Calculated properties

Calculations on Li on Ca's site in rock-salt CaO (space group Fm-3m) with DD-RSH-CAM (remark: further charges may be stable) yield a (0/-) thermodynamic transition level above the valence band edge of 1.74 eV and a (0/-) thermodynamic transition level below the conduction band edge of 5.32 eV.

Calculations on Sc on Hf's site next to interstitial H in HfO2 (space group Pca21) with PBE0 yield a (+/0) thermodynamic transition level above the valence band edge of 0.92 eV and a (0/2-) thermodynamic transition level above the valence band edge of 4.68 eV.

Calculations on Cl on S's site in Al4(P2S6)3 (space group C2) (site 4c at 0.08 0.02 0.76) with r2SCAN+rVV10 with HSE06 band edges (remark: further charges may be stable) yield a (+/-) thermodynamic transition level above the valence band edge of 1.80 eV and a (+/-) thermodynamic transition level below the conduction band edge of 1.40 eV.

Calculations on the $\mathrm{H_{i}}$ defect in Ag$_2$CuAsO$_4$ (space group P1) with HSE06 yield a (+/0) thermodynamic transition level above the valence band edge of 0.99 eV and a (+/0) thermodynamic transition level below the conduction band edge of 0.11 eV.

With HSE06, we obtain for the $\mathrm{Se_{P}}$ defect in cobalt diphosphide (CoP$_2$) (space group P2$_1$/c) (reduced coordinates (0.34, 0.63, 0.13), position 4e) (remark: further charges may be stable) a (+/0) thermodynamic transition level above the valence band edge of 0.75 eV and a (+/0) thermodynamic transition level below the conduction band edge of 0.02 eV.

With r2SCAN with HSE06 band edges, we obtain for the $\mathrm{O_{i}}$ defect in magnesium orthovanadate (Mg$_3$V$_2$O$_8$) (space group R$\bar{3}$m) a (3+/2+) thermodynamic transition level above the valence band edge of 0.06 eV, a (3+/2+) thermodynamic transition level below the conduction band edge of 4.92 eV, a (2+/+) thermodynamic transition level above the valence band edge of 0.59 eV, a (2+/+) thermodynamic transition level below the conduction band edge of 4.39 eV, a (+/0) thermodynamic transition level above the valence band edge of 1.71 eV and a (+/0) thermodynamic transition level below the conduction band edge of 3.27 eV.

Calculations on the $\mathrm{W_{Ta}}$ defect in scandium orthotantalate (ScTaO$_4$) (space group Pnc2) with HSE06 yield a (+/0) thermodynamic transition level above the valence band edge of 3.56 eV, a (+/0) thermodynamic transition level below the conduction band edge of 1.68 eV, a (0/-) thermodynamic transition level above the valence band edge of 4.37 eV, a (0/-) thermodynamic transition level below the conduction band edge of 0.87 eV, a (-/2-) thermodynamic transition level above the valence band edge of 4.84 eV and a (-/2-) thermodynamic transition level below the conduction band edge of 0.40 eV.

With HSE06, we obtain for the $\mathrm{Ca_{Ag}}$ defect in CaLaAgTe$_3$ (space group P2$_1$/m) a (+/0) thermodynamic transition level above the valence band edge of 1.23 eV and a (+/0) thermodynamic transition level below the conduction band edge of 0.03 eV.

Calculations on Se vacancy in Mg5Se4S (space group Immm) (site 4j at 0.5 0 0.3) with DD-RSH-CAM (remark: further charges may be stable) yield a (2+/+) thermodynamic transition level above the valence band edge of 2.33 eV, a (2+/+) thermodynamic transition level below the conduction band edge of 0.82 eV, a (+/0) thermodynamic transition level above the valence band edge of 2.49 eV and a (+/0) thermodynamic transition level below the conduction band edge of 0.66 eV.

Calculations on the $\mathrm{Zn_{Ga}}$ defect in α′-digallium trisulfide (space group Cc) (crystallographic site 4a located at 0.16, 0.4, 0.49) with r2SCAN with HSE06 band edges (remark: further charges may be stable) yield a (0/-) thermodynamic transition level above the valence band edge of 0.86 eV and a (0/-) thermodynamic transition level below the conduction band edge of 2.08 eV.

With DD-RSH-CAM, we obtain for Ag vacancy in AgIn2PSe2 (space group I-4m2) a (+/0) thermodynamic transition level above the valence band edge of 0.02 eV, a (+/0) thermodynamic transition level below the conduction band edge of 1.09 eV, a (0/-) thermodynamic transition level above the valence band edge of 0.06 eV and a (0/-) thermodynamic transition level below the conduction band edge of 1.05 eV.

With HSE06, we obtain for the $\mathrm{C_{Si}}$–$\mathrm{Hf_{Si}}$ complex in α-quartz silicon(IV) oxide (remark: C_Si–Hf_Si(-2) can rearrange into a lower defect; C_Si–Hf_Si(-2) has rearranged away from the named sites; the host may rearrange around C_Si–Hf_Si(-2); C_Si–Hf_Si can rearrange into a lower defect) a (0/2-) thermodynamic transition level above the valence band edge of 6.77 eV and a (0/2-) thermodynamic transition level below the conduction band edge of 1.01 eV.

Calculations on interstitial H in K2HfH6 (space group P-62m) with r2SCAN with HSE06 band edges yield a (+/-) thermodynamic transition level above the valence band edge of 2.86 eV and a (+/-) thermodynamic transition level below the conduction band edge of 2.03 eV.

Calculations on Cr on Ge's site in K4GeSe4 (space group P-43n) (site 2a at 0 0 0) with HSE06 yield a (+/0) thermodynamic transition level above the valence band edge of 0.14 eV, a (+/0) thermodynamic transition level below the conduction band edge of 3.09 eV, a (0/-) thermodynamic transition level above the valence band edge of 2.21 eV and a (0/-) thermodynamic transition level below the conduction band edge of 1.02 eV.

With HSE06, we obtain for the $\mathrm{Mg_{Cu}}$ defect in CuCdAlTe$_3$ (space group Cm) a (+/0) thermodynamic transition level above the valence band edge of 1.49 eV and a (+/0) thermodynamic transition level below the conduction band edge of 0.02 eV.

Calculations on C on As's site in CuGa3As2Te2 (space group P-4m2) with HSE06 yield a (0/-) thermodynamic transition level above the valence band edge of 0.04 eV and a (0/-) thermodynamic transition level below the conduction band edge of 0.90 eV.

With r2SCAN with HSE06 band edges, we obtain for the $\mathrm{Mg_{Ga}}$ defect in MgGa$_4$O$_7$ (space group C2/c) (Wyckoff position 8f (0.12, 0.44, 0.71)) a (0/-) thermodynamic transition level above the valence band edge of 1.70 eV and a (0/-) thermodynamic transition level below the conduction band edge of 2.80 eV.

With HSE06, we obtain for F on O's site in beta-Y2Si2O7 (space group C2/m) (site 4i at 0.38 0 0.71) a (+/-) thermodynamic transition level above the valence band edge of 5.41 eV and a (+/-) thermodynamic transition level below the conduction band edge of 1.19 eV.

With r2SCAN with HSE06 band edges, we obtain for a Dy-for-Cu substitution in CuGePS (space group R3m, rhombohedral) (remark: further charges may be stable; 4f levels left out) a (2+/+) thermodynamic transition level above the valence band edge of 0.54 eV, a (2+/+) thermodynamic transition level below the conduction band edge of 0.10 eV, a (+/0) thermodynamic transition level above the valence band edge of 0.62 eV and a (+/0) thermodynamic transition level below the conduction band edge of 0.03 eV.

Calculations on the $\mathrm{Ta_{Y}}$ defect in weberite-type Y$_3$TaO$_7$ (space group C222$_1$) (8c site (0.23, 0.27, 0.26)) with HSE06 (remark: further charges may be stable) yield a (3-/4-) thermodynamic transition level above the valence band edge of 4.41 eV and a (3-/4-) thermodynamic transition level below the conduction band edge of 0.73 eV.

Calculations on the $\mathrm{V_{B}}$ defect in Bi$_3$(TeO$_6$)(BO$_3$) (space group P6$_3$) with r2SCAN with HSE06 band edges yield a (2+/+) thermodynamic transition level above the valence band edge of 0.81 eV, a (2+/+) thermodynamic transition level below the conduction band edge of 3.22 eV, a (+/-) thermodynamic transition level above the valence band edge of 1.47 eV, a (+/-) thermodynamic transition level below the conduction band edge of 2.56 eV, a (-/3-) thermodynamic transition level above the valence band edge of 1.53 eV and a (-/3-) thermodynamic transition level below the conduction band edge of 2.50 eV.

Calculations on the $\mathrm{N_{O}}$ defect in ZnZrNb$_2$O$_8$ (space group P2) (reduced coordinates (0.28, 0.8, 0.81), position 2e) with HSE06 (remark: further charges may be stable) yield a (3+/+) thermodynamic transition level above the valence band edge of 1.77 eV, a (3+/+) thermodynamic transition level below the conduction band edge of 3.09 eV, a (+/-) thermodynamic transition level above the valence band edge of 2.07 eV and a (+/-) thermodynamic transition level below the conduction band edge of 2.79 eV.

Calculations on the $\mathrm{V_{Te}}$ defect in AgZn$_2$AlTe$_4$ (space group I$\bar{4}$2m) with HSE06 (remark: further charges may be stable) yield a (2+/0) thermodynamic transition level above the valence band edge of 0.61 eV, a (2+/0) thermodynamic transition level below the conduction band edge of 1.47 eV, a (0/2-) thermodynamic transition level above the valence band edge of 1.63 eV and a (0/2-) thermodynamic transition level below the conduction band edge of 0.44 eV.

With r2SCAN+rVV10 with HSE06 band edges, we obtain for the $\mathrm{Al_{Ge}}$ defect in low-temperature germanium disulphide (space group Fdd2) (crystallographic site 8a located at 0, 0, 0) a (0/-) thermodynamic transition level above the valence band edge of 1.09 eV and a (0/-) thermodynamic transition level below the conduction band edge of 2.44 eV.